| compound | space group | theory | energy of formation [eV/atom] |
|---|---|---|---|
| rhombohedral CsGeBr3 | R3m | optB86b-vdW | -1.2 |
| Cs₅AuSn₄ | No. 2 | r²SCAN | -0.4 |